DFT results

Formula & Space group & Functional & Remark & Result \\
\hline
NaLaHf2O6 & P4/mmm & SevenNet-l3i5 (machine-learned potential) & - & volume of the unit cell 138.3 Å³; number of formula units Z 1 \\
BaRhSi3 & I4mm & HISS+SOC & - & volume of the unit cell 189.0 Å³; number of atoms in the cell 10; volume per atom 18.90 Å³ \\
CsKHgF$_6$ & P3m1, No. 156 & r2SCAN meta-GGA & doubtful: two programs disagree under PBEsol & volume of the unit cell 159.0 Å³; number of formula units Z 1 \\
YAuSb & F$\bar{4}$3m, No. 216 & r2SCAN meta-GGA & - & volume of the unit cell (12 atoms) 310.7 Å³ \\